DFT results

r2SCAN with spin–orbit coupling gives HgAs2O6 (P-31m) a undoped conductivity over relaxation time (a, 900 K) of 0.0022 ×10¹⁸ per Ω m s and a undoped conductivity over relaxation time (c, 900 K) of 0.0023 ×10¹⁸ per Ω m s.
HSE06 with spin–orbit coupling gives ZnSrBaP2 (Cmc21, No. 36) a undoped conductivity over relaxation time (a, 600 K) of 3.1e-05 ×10¹⁸ per Ω m s, a undoped conductivity over relaxation time (a, 900 K) of 0.0040 ×10¹⁸ per Ω m s, a undoped conductivity over relaxation time (b, 600 K) of 6.8e-06 ×10¹⁸ per Ω m s, a undoped conductivity over relaxation time (b, 900 K) of 0.00077 ×10¹⁸ per Ω m s, a undoped conductivity over relaxation time (c, 600 K) of 9.3e-06 ×10¹⁸ per Ω m s and a undoped conductivity over relaxation time (c, 900 K) of 0.0014 ×10¹⁸ per Ω m s.
r2SCAN with spin–orbit coupling predicts that CuLaBaTeSe2 (Cmcm, No. 63) (remark: The undoped crystal's own electrons and holes change the coefficient by 10 μV/K or more up to 10¹⁸ per cm³ at 900 K, and the second set's often at heavier doping and lower temperature too. Those values hang on the gap, and on giving electrons and holes the same relaxation time. r2SCAN usually makes a gap too narrow. HSE06 gives these bands a gap of 1.56 eV) has a undoped conductivity over relaxation time (600 K) of 4.3e-05 ×10¹⁸ per Ω m s and a undoped conductivity over relaxation time (900 K) of 0.0038 ×10¹⁸ per Ω m s.
r2SCAN with spin–orbit coupling predicts that VCa2N3 (C2/c, No. 15) has a undoped conductivity over relaxation time (900 K) of 5.1e-05 ×10¹⁸ per Ω m s.
r2SCAN with spin–orbit coupling gives erlichmanite (OsS2) (remark: The undoped crystal's own electrons and holes change the coefficient by 10 μV/K or more up to 10²⁰ per cm³ at 300 K, up to 10²¹ at 600 K and up to 10²¹ at 900 K, and the second set's often at heavier doping and lower temperature too. Those values, of which some even have their sign reversed, hang on the gap, and on giving electrons and holes the same relaxation time. r2SCAN usually makes a gap too narrow. HSE06 gives these bands a gap of 0.67 eV) a undoped conductivity over relaxation time (300 K) of 0.66 ×10¹⁸ per Ω m s, a undoped conductivity over relaxation time (600 K) of 3.2 ×10¹⁸ per Ω m s and a undoped conductivity over relaxation time (900 K) of 6.8 ×10¹⁸ per Ω m s.
r2SCAN with spin–orbit coupling predicts that InAsS (P21/m, No. 11) (remark: The undoped crystal's own electrons and holes change the coefficient by 10 μV/K or more up to 10²⁰ per cm³ at 300 K, up to 10²⁰ at 600 K and up to 10²⁰ at 900 K, and the second set's often at heavier doping and lower temperature too. Those values, of which some even have their sign reversed, hang on the overlap, and on giving electrons and holes the same relaxation time. r2SCAN can close a real gap. HSE06 gives these bands no gap) has a undoped conductivity over relaxation time (600 K) of 32 ×10¹⁸ per Ω m s and a undoped conductivity over relaxation time (900 K) of 38 ×10¹⁸ per Ω m s.
r2SCAN with spin–orbit coupling predicts that SnGeSi2 (I-42d) (remark: The undoped crystal's own electrons and holes change the coefficient by 10 μV/K or more up to 10¹⁹ per cm³ at 900 K, and the second set's often at heavier doping and lower temperature too. Those values hang on the gap, and on giving electrons and holes the same relaxation time. r2SCAN usually makes a gap too narrow. HSE06 gives these bands a gap of 0.97 eV) has a undoped conductivity over relaxation time (a, 600 K) of 0.010 ×10¹⁸ per Ω m s, a undoped conductivity over relaxation time (a, 900 K) of 0.19 ×10¹⁸ per Ω m s, a undoped conductivity over relaxation time (c, 600 K) of 0.0076 ×10¹⁸ per Ω m s and a undoped conductivity over relaxation time (c, 900 K) of 0.16 ×10¹⁸ per Ω m s.
r2SCAN with spin–orbit coupling predicts that 2-MnP4 (remark: The undoped crystal's own electrons and holes change the coefficient by 10 μV/K or more up to 10¹⁸ per cm³ at 600 K and up to 10²⁰ at 900 K, and the second set's often at heavier doping and lower temperature too. Those values, of which some even have their sign reversed, hang on the gap, and on giving electrons and holes the same relaxation time. r2SCAN usually makes a gap too narrow. HSE06 gives these bands a gap of 1.52 eV) has a undoped conductivity over relaxation time (best conducting, 300 K) of 1.8e-05 ×10¹⁸ per Ω m s, a undoped conductivity over relaxation time (best conducting, 600 K) of 0.026 ×10¹⁸ per Ω m s, a undoped conductivity over relaxation time (best conducting, 900 K) of 0.39 ×10¹⁸ per Ω m s, a undoped conductivity over relaxation time (second, 300 K) of 1e-05 ×10¹⁸ per Ω m s, a undoped conductivity over relaxation time (second, 600 K) of 0.020 ×10¹⁸ per Ω m s and a undoped conductivity over relaxation time (second, 900 K) of 0.34 ×10¹⁸ per Ω m s.
HSE06 with spin–orbit coupling gives AlCdSbSe (R3m, No. 160) a undoped conductivity over relaxation time (a, 600 K) of 8.6e-05 ×10¹⁸ per Ω m s, a undoped conductivity over relaxation time (a, 900 K) of 0.0049 ×10¹⁸ per Ω m s, a undoped conductivity over relaxation time (c, 600 K) of 7.7e-05 ×10¹⁸ per Ω m s and a undoped conductivity over relaxation time (c, 900 K) of 0.0045 ×10¹⁸ per Ω m s.
HSE06 with spin–orbit coupling predicts that BaSrAg2As2 (P-3m1) has a undoped conductivity over relaxation time (300 K) of 2.4e-05 ×10¹⁸ per Ω m s, a undoped conductivity over relaxation time (600 K) of 0.015 ×10¹⁸ per Ω m s and a undoped conductivity over relaxation time (900 K) of 0.21 ×10¹⁸ per Ω m s.
HSE06 with spin–orbit coupling gives SiAsTe3 (R-3, No. 148) a undoped conductivity over relaxation time (a, 600 K) of 0.0016 ×10¹⁸ per Ω m s, a undoped conductivity over relaxation time (a, 900 K) of 0.051 ×10¹⁸ per Ω m s, a undoped conductivity over relaxation time (c, 600 K) of 0.00073 ×10¹⁸ per Ω m s and a undoped conductivity over relaxation time (c, 900 K) of 0.028 ×10¹⁸ per Ω m s.
r2SCAN with spin–orbit coupling predicts that Bi5LaO9 (Cm, No. 8) (remark: The undoped crystal's own electrons and holes change the coefficient by 10 μV/K or more up to 10¹⁸ per cm³ at 900 K, and the second set's often at heavier doping and lower temperature too. Those values hang on the gap, and on giving electrons and holes the same relaxation time. r2SCAN usually makes a gap too narrow. HSE06 gives these bands a gap of 2.06 eV) has a undoped conductivity over relaxation time (best conducting, 900 K) of 0.0020 ×10¹⁸ per Ω m s, a undoped conductivity over relaxation time (second, 900 K) of 0.0012 ×10¹⁸ per Ω m s and a undoped conductivity over relaxation time (third, 900 K) of 6.5e-05 ×10¹⁸ per Ω m s.
r2SCAN with spin–orbit coupling predicts that ZnTe has a undoped conductivity over relaxation time (900 K) of 0.00020 ×10¹⁸ per Ω m s.
HSE06 with spin–orbit coupling predicts that Mg2CaAs2 (P-3m1, No. 164) has a undoped conductivity over relaxation time (900 K) of 0.00010 ×10¹⁸ per Ω m s.
r2SCAN with spin–orbit coupling predicts that triclinic Bi2Rh (remark: The undoped crystal's own electrons and holes change the coefficient by 10 μV/K or more up to 10²¹ per cm³ at 300 K, up to 10²¹ at 600 K and up to 10²¹ at 900 K, and the second set's often at heavier doping and lower temperature too. Those values hang on the overlap, and on giving electrons and holes the same relaxation time. HSE06 gives these bands no gap) has a undoped conductivity over relaxation time (best conducting, 300 K) of 70 ×10¹⁸ per Ω m s, a undoped conductivity over relaxation time (best conducting, 600 K) of 73 ×10¹⁸ per Ω m s, a undoped conductivity over relaxation time (best conducting, 900 K) of 76 ×10¹⁸ per Ω m s, a undoped conductivity over relaxation time (second, 300 K) of 30 ×10¹⁸ per Ω m s, a undoped conductivity over relaxation time (second, 600 K) of 35 ×10¹⁸ per Ω m s and a undoped conductivity over relaxation time (second, 900 K) of 42 ×10¹⁸ per Ω m s.
HSE06 with spin–orbit coupling predicts that Ca3SrBa2Te6 (C2/m, No. 12) has a undoped conductivity over relaxation time (900 K) of 4.3e-05 ×10¹⁸ per Ω m s.
HSE06 with spin–orbit coupling gives Bi2Pt4Hf3Sb2 (I-42m, No. 121) a undoped conductivity over relaxation time (a, 600 K) of 0.0080 ×10¹⁸ per Ω m s, a undoped conductivity over relaxation time (a, 900 K) of 0.14 ×10¹⁸ per Ω m s, a undoped conductivity over relaxation time (c, 600 K) of 0.0015 ×10¹⁸ per Ω m s and a undoped conductivity over relaxation time (c, 900 K) of 0.031 ×10¹⁸ per Ω m s.
HSE06 with spin–orbit coupling predicts that Sn2Al2Sr3 (Immm, No. 71) has a undoped conductivity over relaxation time (a, 300 K) of 170 ×10¹⁸ per Ω m s, a undoped conductivity over relaxation time (a, 600 K) of 170 ×10¹⁸ per Ω m s, a undoped conductivity over relaxation time (a, 900 K) of 170 ×10¹⁸ per Ω m s, a undoped conductivity over relaxation time (b, 300 K) of 170 ×10¹⁸ per Ω m s, a undoped conductivity over relaxation time (b, 600 K) of 170 ×10¹⁸ per Ω m s and a undoped conductivity over relaxation time (b, 900 K) of 160 ×10¹⁸ per Ω m s.
HSE06 with spin–orbit coupling gives Cd2TeSe (P3m1) a undoped conductivity over relaxation time (600 K) of 0.0013 ×10¹⁸ per Ω m s and a undoped conductivity over relaxation time (900 K) of 0.030 ×10¹⁸ per Ω m s.
r2SCAN with spin–orbit coupling gives CaGa2P2 (P63/mmc) (remark: The undoped crystal's own electrons and holes change the coefficient by 10 μV/K or more up to 10¹⁸ per cm³ at 600 K and up to 10¹⁹ at 900 K, and the second set's often at heavier doping and lower temperature too. Those values hang on the gap, and on giving electrons and holes the same relaxation time. r2SCAN usually makes a gap too narrow. HSE06 gives these bands a gap of 0.76 eV) a undoped conductivity over relaxation time (300 K) of 0.00040 ×10¹⁸ per Ω m s, a undoped conductivity over relaxation time (600 K) of 0.089 ×10¹⁸ per Ω m s and a undoped conductivity over relaxation time (900 K) of 0.67 ×10¹⁸ per Ω m s.
r2SCAN with spin–orbit coupling predicts that LuPdAs (P-62m) (remark: The undoped crystal's own electrons and holes change the coefficient by 10 μV/K or more up to 10²⁰ per cm³ at 300 K, up to 10²¹ at 600 K and up to 10²¹ at 900 K, and the second set's often at heavier doping and lower temperature too. Those values, of which some even have their sign reversed, hang on the overlap, and on giving electrons and holes the same relaxation time. r2SCAN can close a real gap. HSE06 gives these bands no gap) has a undoped conductivity over relaxation time (300 K) of 38 ×10¹⁸ per Ω m s, a undoped conductivity over relaxation time (600 K) of 42 ×10¹⁸ per Ω m s and a undoped conductivity over relaxation time (900 K) of 48 ×10¹⁸ per Ω m s.
HSE06 with spin–orbit coupling predicts that BaSr2Sb2 (P-3m1) has a undoped conductivity over relaxation time (900 K) of 0.00053 ×10¹⁸ per Ω m s.
HSE06 with spin–orbit coupling predicts that hexagonal diamond Si (P63/mmc, No. 194) has a undoped conductivity over relaxation time (a, 600 K) of 0.00098 ×10¹⁸ per Ω m s, a undoped conductivity over relaxation time (a, 900 K) of 0.042 ×10¹⁸ per Ω m s, a undoped conductivity over relaxation time (c, 600 K) of 0.00033 ×10¹⁸ per Ω m s and a undoped conductivity over relaxation time (c, 900 K) of 0.015 ×10¹⁸ per Ω m s.
HSE06 with spin–orbit coupling gives InBaGeF (P4/nmm, No. 129) a undoped conductivity over relaxation time (a, 300 K) of 150 ×10¹⁸ per Ω m s, a undoped conductivity over relaxation time (a, 600 K) of 160 ×10¹⁸ per Ω m s and a undoped conductivity over relaxation time (a, 900 K) of 170 ×10¹⁸ per Ω m s.